[HSE] MgTiPd2Sb2 (No. 122): computed least direct gap = 0.67 eV, computed band gap with spin-orbit coupling = 0.64 eV, computed least direct gap with spin-orbit coupling = 0.67 eV
[r²SCAN] MnRuIrSn (No. 216): absorption of a small sphere in water (400 to 700 nm) = 10 μm²/μm³, absorption of a small sphere in water (700 to 1350 nm) = 5.3 μm²/μm³
[HSE] MgIn2TiO6 (No. 146): formation energy = -2.31 eV per atom
[r²SCAN] Na3NpZr2N6 (C2/m): electron effective mass = 15.00 electron masses
[HSE] Cu2ZnSnSe2S2 (Fmm2): computed band gap = 0.83 eV
[r²SCAN] amorphous HfSiO4–largely disordered Cu3Sr interface, interfacial oxygen 7 nm⁻² (remark: a learned potential made the glass): work function of the parted electrode = 2.557 eV
[r²SCAN] V2CuZn (No. 51): permittivity at 633 nm (ε1) = -0.64, permittivity at 633 nm (ε2) = 20
[Boltzmann equation in the hybrid HSE06] Hf2TiO6 (No. 60), temperature: 300: mean lattice thermal conductivity at 300 K by the Boltzmann equation in HSE06 = 4.37 W/(m K), lattice thermal conductivity in its worst direction at 300 K by the Boltzmann equation in HSE06 = 3.02 W/(m K), ratio of the best direction's lattice thermal conductivity to the worst's at 300 K by the Boltzmann equation in HSE06 = 1.67, mean width of the phonons, as a share of their frequency, at 300 K by the Boltzmann equation in HSE06 = 2.09 %, share of the lattice thermal conductivity that is tunnelling between modes at 300 K by the Boltzmann equation in HSE06 = 14.21 %
[r²SCAN+rVV10] monoclinic HfZrO4(001) [ferroelectric hafnia (100)]/SiO2(001) (P4_12_12) stack: shortest distance across = 1.63 Å, interface dipole = -0.44 eV
[PET-OMat-S (machine-learned potential)] RhAl3 (No. 63): volume = 15.3 Å³ per atom
[r²SCAN] Ca8Al2Si (Immm): site moments (Si) = -0.04 μB
[r²SCAN + SOC] Cs2Hg3Se4 (No. 72): r2SCAN gap with the coupling = 1.74 eV; vs experimental value: band gap 2.6 eV
[PBEsol+SOC] OsF6 (R-3): largest spin moment on one atom = 1.210 μB, largest orbital moment on one atom, in size = 0.484 μB
[r²SCAN] La6RuRh2Ir (No. 146): electrons per atom (filled shells, La 5d) = 2.0, band centre from the Fermi level (filled shells, La 5d) = -2.03 eV, electrons per atom (filled shells, La 4f) = 0.2, band centre from the Fermi level (filled shells, La 4f) = -1.95 eV, electrons per atom (filled shells, Ru 4d) = 7.5, band centre from the Fermi level (filled shells, Ru 4d) = -1.78 eV
[r²SCAN] BiZnInS4 (No. 74): electron mass (along a) = 0.18 m_e, electron mass (along b) = 0.25 m_e, electron mass (along c) = 0.33 m_e
[r²SCAN+rVV10] NaZn3AlSe5 (No. 19): computed band gap = 2.29 eV